First-principles data

We ran r2SCAN on tetragonal RbB5C [#129] and found that its ΔHf is -0.1 eV/atom.
We ran PBE on tetragonal V3Nb2C5 [#139] and found that its ΔHf is -0.5 eV/atom.
When tetragonal NaNb3Au2 [#123] is calculated with r2SCAN, the ΔHf is -0.1 eV/atom.
We ran r2SCAN+rVV10 on orthorhombic NiTeO4 [#65] and found that its ΔHf is -1.2 eV/atom.
When CsCl-type MgPd [Pm-3m] is calculated with r2SCAN, the ΔHf is -0.7 eV/atom.
We ran r2SCAN on rhombohedral LiIn2SbO6 [#146] and found that its ΔHf is -1.8 eV/atom.
We ran r2SCAN+rVV10 on monoclinic Ag3Au2In5Se10 [#8] and found that its ΔHf is -0.4 eV/atom.
We ran r2SCAN on Li3RhIn2 [Cmmm] and found that its ΔHf is -0.3 eV/atom.